With mBEEF, we obtain for a V_As^0 center (site 4 of 5) in monoclinic InGa6P2As5 (Cm) (42-atom cell, from the pure elements) (remark: doubtful: it includes the strain energy of another functional's geometry) a formation energy of 3.84 eV.
Calculations on electrons in Si2ON2 (Cmc21) with HSE06 + SOC yield a highest power factor over relaxation time (300 K) of 2.8 ×10¹⁰ W/(m K² s), a highest power factor over relaxation time (600 K) of 7.8 ×10¹⁰ W/(m K² s) and a highest power factor over relaxation time (900 K) of 14 ×10¹⁰ W/(m K² s).
With r2SCAN+rVV10 and r2SCAN, we obtain for cubic ordered Hg0.25Cd0.75S (P-43m) an elastic constant (C11) of 73.6 GPa, an elastic constant (C12) of 57.6 GPa and an elastic constant (C44) of 23.4 GPa.
With HSE06, we obtain for monoclinic KBr2 (C2/m) (+4.5% biaxial strain in the (100) plane, other dimensions held) a computed band gap of 3.31 eV.
Calculations on orthorhombic V4MoWMnFe (Pmm2) (1 + 1 superlattice) with HSE06 yield a volume of 12.9 Å³ per atom.
With r2SCAN, we obtain for hexagonal ScHf2Zr3 (P-62m) a formation energy of 0.00 eV per atom.
With r2SCAN, we obtain for Cu2GaRuO4 (P-3m1) a quadrupole coupling size (Ga) of 16.3 MHz, a highest NQR line (Ga) of 8.76 MHz, a field gradient Vzz (Ru) of 11.5 ×10²¹ V/m², a field gradient's asymmetry (Ru) of 0.04, a quadrupole coupling size (Ru) of 127 MHz and a highest NQR line (Ru) of 38.2 MHz.
With r2SCAN+rVV10, we obtain for TiSeO3F2 (P21/c) a formation energy of -2.39 eV per atom.